DFT results

r2SCAN+rVV10 gives tetragonal YSbOSe₂ (P4/nmm) a plasmonic FOM (−Re ε/Im ε) at 633 nm of 0.38, a total solar absorptance of an opaque surface of 49 %, a width of the energy range where the principal components of Re ε differ in sign of 0.54 eV and a mean imaginary part of the interband dielectric function from 800 to 2500 nm of 34. r²SCAN predicts that orthorhombic dicobalt nitride (Pnnm) has a plasmonic FOM (−Re ε/Im ε) at 633 nm of 0.17, a total solar absorptance of an opaque surface of 39 %, a luminous transmittance of a 10 nm thick film of 19 %, a width of the energy range where the principal components of Re ε differ in sign of 0.00 eV and a mean imaginary part of the interband dielectric function from 800 to 2500 nm of 53.